DFT results

Formula, Symmetry, Theory, Result
TaNb₃C₂N₂, #25, r²SCAN, cell volume V 89.37 Å³; number of formula units Z 1
Hf2TaFe3, P4/mmm, r²SCAN, cell volume V 90.48 Å³; number of formula units Z 1; volume per atom 15.08 Å³
CsCl-type TlCl, -, "PET-MAD (a learned potential that was trained on r²SCAN), at its own relaxed structure and not DFT's", cell volume V (Z = 1) 56.50 Å³; volume per atom 28.25 Å³
Pb₂CGe, #187, LDA, cell volume V 94.81 Å³; number of formula units Z 1; volume per atom 23.70 Å³
cubic BaZrO3, Pm-3m, HSE06, cell volume V (Z = 1) 73.67 Å³
CaAu₂SiS₄, #23, r²SCAN, cell volume V (16 atoms) 374.8 Å³
La₆UO₁₂, #148, LDA+SOC, cell volume V (hexagonal axes) 903.1 Å³; number of formula units Z 3; volume per atom 15.84 Å³
Hf₂VSi₂, #127, r²SCAN, cell volume V (Z = 2) 163.4 Å³
HfGeSi4N8, Pm, r²SCAN, cell volume V 164.0 Å³; number of atoms in the cell 14
CoRh₂Au, #119, SevenNet-l3i5 (machine-learned potential), cell volume V (Z = 2) 115.5 Å³; volume per atom 14.44 Å³
Mn₃ZrS₅, #47, r²SCAN+rVV10, cell volume V (9 atoms) 178.6 Å³; volume per atom 19.84 Å³
YAlO3, R-3c, MACE-MPA-0 (machine-learned potential), cell volume V (hexagonal axes) 311.3 Å³; number of atoms in the cell 30; volume per atom 10.38 Å³
Cs₃PO₄, #44, r²SCAN, cell volume V 358.4 Å³; number of atoms in the cell 16
α-PbO, -, r²SCAN+rVV10, cell volume V (4 atoms) 79.32 Å³
CuIn₂AsTe₂, #22, vdW-DF3-opt2, cell volume V 720.0 Å³; number of formula units Z 4
InGaP₂, #31, PBE, cell volume V 191.8 Å³; number of formula units Z 2
Pd₉PtCu₂, #123, r²SCAN, cell volume V 173.3 Å³; number of atoms in the cell 12
Be₂YNbSi₂, #164, PBEsol, cell volume V (6 atoms) 87.83 Å³
Rh₃Si₂, #12, PBEsol, cell volume V (10 atoms) 136.6 Å³
Sc₃SiS₂, #71, r²SCAN, cell volume V (Z = 2) 224.4 Å³
HfTa2VC3, R3m, PET-OMat-S (machine-learned potential), "cell volume V (hexagonal axes, Z = 3) 257.1 Å³"
ordered PbSe₀.₆Te₀.₄, #71, r²SCAN, cell volume V (20 atoms) 632.9 Å³
Sb3Se2, R-3m, PBEsol+SOC, cell volume V (hexagonal axes) 403.6 Å³; number of atoms in the cell 15
VAgZn₆, #123, BEEF-vdW, cell volume V (8 atoms) 121.8 Å³; volume per atom 15.23 Å³
BaY₂O₄, #63, r²SCAN, cell volume V 442.7 Å³; number of atoms in the cell 28
IrP₂, #14, PBE, cell volume V (12 atoms) 185.7 Å³
Na₂CdSnS₄, #5, r²SCAN+rVV10, cell volume V 413.9 Å³; number of atoms in the cell 16
Hg₂SSe, #160, PET-OMat-S (machine-learned potential), cell volume V (hexagonal axes) 346.4 Å³; number of formula units Z 3
vacancy-ordered double perovskite Rb₂SeBr₆, -, PET-MAD-S 1.6 (machine-learned potential), cell volume V 1206 Å³; number of formula units Z 4
Nb₂TiMo, #12, PET-MAD-S 1.6 (machine-learned potential), cell volume V (8 atoms) 137.2 Å³
orthorhombic Cs₂MoO₄, -, r²SCAN, cell volume V (Z = 4) 649.3 Å³
Al₂B₂P₃As, #156, PET-MAD-S 1.6 (machine-learned potential), cell volume V (Z = 1) 131.0 Å³